First-principles data

## Bi3ScCr2O12 (C2/c, no. 15)
r2SCAN + spin-orbit coupling results
SOC-induced valence-band spin splitting: 0.00 meV
VB spin-splitting coefficient α: 0.00 eV Å
CB spin splitting: 0.00 meV
SOC-induced spin-splitting parameter α (conduction band): 0.00 eV Å

## LiScO2 (lithium scandium oxide) (I41/amd, no. 141), nitrogen atom occupying an oxygen lattice site
r2SCAN with HSE06 band edges results
(3+/2+) level relative to the valence band maximum: 0.59 eV
(3+/2+) level's depth below the conduction band minimum: 5.16 eV
(2+/+) level relative to the valence band maximum: 1.24 eV
(2+/+) level's depth below the conduction band minimum: 4.52 eV
(+/0) level relative to the valence band maximum: 1.39 eV
donor ionization energy (+/0): 4.37 eV

## In0.5Ga0.5P/In0.625Al0.125Ga0.25As0.25P0.75 on GaAs(001)
HSE06 + spin-orbit coupling results
ΔEc (second layer relative to the first layer): -0.148 eV
ΔEv (first layer relative to the second layer): -0.173 eV
calculated band gap of the first layer: 1.94 eV
calculated band gap of the second layer: 1.62 eV

## FePd6Au2 (C2/m, no. 12)
r²SCAN results
ρλ along the worst axis: 17.8 ×10⁻¹⁶ Ω m²
transport spin polarization: 55 %

## Xe (xenon) (P63/mmc, no. 194), at 4 GPa
HISS results
remark: doubtful: it includes the strain energy of another functional's geometry
enthalpy referenced to the face-centred cubic phase: 0.020 meV per atom

## Ti5Ge2Bi (I4/mcm, no. 140)
r²SCAN results
mean atomic volume: 17.3 Å³ per atom

## CaMn2C2 (Fddd)
r²SCAN results
calculated energy band gap: 0.00 eV

## C6H10Se6 (C2, no. 5), at 6 GPa
r2SCAN+D3(BJ) results
me*: 1.11 m_e

## Y3Ga3Si (Imm2, no. 44)
r²SCAN results
μ0M: 0.052 T
spin polarisation at the Fermi level: 8 %

## Ag2BeGeO4 (I-4)
r²SCAN results
maximum longitudinal piezoelectric modulus e: 0.32 C/m²
maximum longitudinal piezoelectric strain coefficient: 5.0 pC/N
max. piezo charge constant d (shear mode): 10.4 pC/N
magnitude of dh: 0.0 pC/N
largest longitudinal piezoelectric voltage constant: 52.9 mV m/N
highest thickness coupling coefficient k_t²: 0.6 %

## LaY2Cu3 (P4/mmm)
r²SCAN results
interband contribution to ε2 at 3 eV: 8.1
interband contribution to ε2 at 5 eV: 8.5

## ScTi3CoPd11 (Amm2, no. 38), double counting: fixed, bands: pbesol, kelvin: 300
PBEsol+DMFT at 300 K with a fixed double counting results
relative DMFT spectral weight of the magnetic ions at the poorer gap edge (taken as 0 for no gap or a gap set by a wide band): 0.00 %

## Ce6Si4S17 (P-1, no. 2)
PBEsol results
formation energy: -1.42 eV/atom

## GdTiGe (P4/nmm)
r²SCAN results
bulk modulus: 87 GPa

## Ca6OS5 (C2/m)
Boltzmann equation in the hybrid HSE06 results
mean frequency-normalised phonon linewidth at 300 K from HSE06 Boltzmann transport: 20.35 %

## Tl2PuSbTe4 (P2/m, no. 10)
r2SCAN+rVV10 results
E_hull: 11 meV per atom
cohesive energy per atom: 3.28 eV/atom
density ρ: 7.70 g/cm^3